HSE gives Bi₂Al₈O₁₅ (C2/c, No. 15) a calculated E_gap of 3.45 eV.